Calculations on Ag2HfSn [P4/mmm] with DFT (r2SCAN) yield an Im ε_inter at ħω = 0.5 eV of 39, an Im ε_inter at ħω = 0.75 eV of 24, an Im ε_inter at ħω = 1 eV of 19, an Im ε_inter at ħω = 1.25 eV of 17, an Im ε_inter at ħω = 1.5 eV of 15 and an Im ε_inter at ħω = 2 eV of 16. Calculations on orthorhombic AlBa₂Ga₃ [Fmmm, No. 69] with DFT (r2SCAN) yield an Im ε_inter at ħω = 0.5 eV of 27, an Im ε_inter at ħω = 0.75 eV of 22, an Im ε_inter at ħω = 1 eV of 27, an Im ε_inter at ħω = 1.25 eV of 24, an Im ε_inter at ħω = 1.5 eV of 13 and an Im ε_inter at ħω = 2 eV of 4.8. Calculations on tetragonal Ga₃GeRhY [I4mm, No. 107] with DFT (r2SCAN) yield an Im ε_inter at ħω = 0.5 eV of 76, an Im ε_inter at ħω = 0.75 eV of 47, an Im ε_inter at ħω = 1 eV of 36, an Im ε_inter at ħω = 1.25 eV of 30, an Im ε_inter at ħω = 1.5 eV of 23 and an Im ε_inter at ħω = 2 eV of 21. With DFT (r2SCAN), we obtain for Nb2GeB [P63/mmc] an Im ε_inter at ħω = 0.5 eV of 21, an Im ε_inter at ħω = 0.75 eV of 20, an Im ε_inter at ħω = 1 eV of 18, an Im ε_inter at ħω = 1.25 eV of 19, an Im ε_inter at ħω = 1.5 eV of 20 and an Im ε_inter at ħω = 2 eV of 17. Calculations on tetragonal NbPt₁₂Sn₃ [P4/mmm, No. 123] with DFT (r2SCAN) yield an Im ε_inter at ħω = 3 eV of 22 and an Im ε_inter at ħω = 5 eV of 8.5. With DFT (r2SCAN), we obtain for rhombohedral IrOSc₃ [R3̄c, No. 167] an Im ε_inter at ħω = 3 eV of 10 and an Im ε_inter at ħω = 5 eV of 8.8. Calculations on monoclinic Ge₃Ni₄Si [P2₁/m, No. 11] with DFT (r2SCAN) yield an Im ε_inter at ħω = 3 eV of 14 and an Im ε_inter at ħω = 5 eV of 13. With DFT (r2SCAN), we obtain for tetragonal GeRu₅V₄ [P4/mmm, No. 123] an Im ε_inter at ħω = 0.5 eV of 93, an Im ε_inter at ħω = 0.75 eV of 50, an Im ε_inter at ħω = 1 eV of 33, an Im ε_inter at ħω = 1.25 eV of 29, an Im ε_inter at ħω = 1.5 eV of 30 and an Im ε_inter at ħω = 2 eV of 34. With DFT (r2SCAN), we obtain for tetragonal Ca₂PtRh₃Sn₄ [P4̄m2, No. 115] an Im ε_inter at ħω = 3 eV of 8.2 and an Im ε_inter at ħω = 5 eV of 5.8. With DFT (r2SCAN), we obtain for La2Rh4PtSn3 [P-4m2] an Im ε_inter at ħω = 0.5 eV of 70, an Im ε_inter at ħω = 0.75 eV of 38, an Im ε_inter at ħω = 1 eV of 37, an Im ε_inter at ħω = 1.25 eV of 30, an Im ε_inter at ħω = 1.5 eV of 25 and an Im ε_inter at ħω = 2 eV of 17. With DFT (r2SCAN), we obtain for orthorhombic As₆Ir₂Ni₄Sr₃ [Immm, No. 71] an Im ε_inter at ħω = 3 eV of 7.2 and an Im ε_inter at ħω = 5 eV of 7.8. Calculations on rhombohedral CPbTh₂ [R3̄m, No. 166] with DFT (r2SCAN) yield an Im ε_inter at ħω = 0.5 eV of 26, an Im ε_inter at ħω = 0.75 eV of 22, an Im ε_inter at ħω = 1 eV of 25, an Im ε_inter at ħω = 1.25 eV of 22, an Im ε_inter at ħω = 1.5 eV of 21 and an Im ε_inter at ħω = 2 eV of 18. Calculations on trigonal IrMg₆Pd₂ [P3̄m1, No. 164] with DFT (r2SCAN) yield an Im ε_inter at ħω = 3 eV of 8.1 and an Im ε_inter at ħω = 5 eV of 4.3. Calculations on BaAuInAl2 [I4mm] with DFT (r2SCAN) yield an Im ε_inter at ħω = 0.5 eV of 28, an Im ε_inter at ħω = 0.75 eV of 22, an Im ε_inter at ħω = 1 eV of 23, an Im ε_inter at ħω = 1.25 eV of 29, an Im ε_inter at ħω = 1.5 eV of 21 and an Im ε_inter at ħω = 2 eV of 21. With DFT (r2SCAN), we obtain for VAs [I41md] an Im ε_inter at ħω = 3 eV of 17 and an Im ε_inter at ħω = 5 eV of 13. With DFT (r2SCAN), we obtain for tetragonal MgNd₂Ni₂ [P4/mbm, No. 127] an Im ε_inter at ħω = 3 eV of 11 and an Im ε_inter at ħω = 5 eV of 4.6. Calculations on Mg2Ni [I4/mmm] with DFT (r2SCAN) yield an Im ε_inter at ħω = 0.5 eV of 52, an Im ε_inter at ħω = 0.75 eV of 29, an Im ε_inter at ħω = 1 eV of 19, an Im ε_inter at ħω = 1.25 eV of 16, an Im ε_inter at ħω = 1.5 eV of 15 and an Im ε_inter at ħω = 2 eV of 17. Calculations on SrAuAl4 [Cmcm] with DFT (r2SCAN) yield an Im ε_inter at ħω = 0.5 eV of 72, an Im ε_inter at ħω = 0.75 eV of 47, an Im ε_inter at ħω = 1 eV of 33, an Im ε_inter at ħω = 1.25 eV of 29, an Im ε_inter at ħω = 1.5 eV of 27 and an Im ε_inter at ħω = 2 eV of 27. With DFT (r2SCAN), we obtain for Nb5Mo4Pt [P4/mmm] an Im ε_inter at ħω = 0.5 eV of 124, an Im ε_inter at ħω = 0.75 eV of 83, an Im ε_inter at ħω = 1 eV of 56, an Im ε_inter at ħω = 1.25 eV of 52, an Im ε_inter at ħω = 1.5 eV of 47 and an Im ε_inter at ħω = 2 eV of 28. With DFT (r2SCAN), we obtain for tetragonal Au₃Ba₂Ge₄Sn [P4̄m2, No. 115] an Im ε_inter at ħω = 0.5 eV of 95, an Im ε_inter at ħω = 0.75 eV of 55, an Im ε_inter at ħω = 1 eV of 31, an Im ε_inter at ħω = 1.25 eV of 20, an Im ε_inter at ħω = 1.5 eV of 15 and an Im ε_inter at ħω = 2 eV of 21. With DFT (r2SCAN), we obtain for monoclinic Al₇Au₄Ca₃ [C2/m, No. 12] an Im ε_inter at ħω = 0.5 eV of 68, an Im ε_inter at ħω = 0.75 eV of 70, an Im ε_inter at ħω = 1 eV of 56, an Im ε_inter at ħω = 1.25 eV of 41, an Im ε_inter at ħω = 1.5 eV of 30 and an Im ε_inter at ħω = 2 eV of 20. With DFT (r2SCAN), we obtain for hexagonal AlIrMg [P6̄2m, No. 189] an Im ε_inter at ħω = 0.5 eV of 69, an Im ε_inter at ħω = 0.75 eV of 49, an Im ε_inter at ħω = 1 eV of 37, an Im ε_inter at ħω = 1.25 eV of 38, an Im ε_inter at ħω = 1.5 eV of 33 and an Im ε_inter at ħω = 2 eV of 23. Calculations on tetragonal Ni₁₂SiTi₃ [P4/mmm, No. 123] with DFT (r2SCAN) yield an Im ε_inter at ħω = 3 eV of 20 and an Im ε_inter at ħω = 5 eV of 7.9. Calculations on hexagonal Au₃Ca₂In₆ [P6̄2m, No. 189] with DFT (r2SCAN) yield an Im ε_inter at ħω = 3 eV of 14 and an Im ε_inter at ħω = 5 eV of 3.8.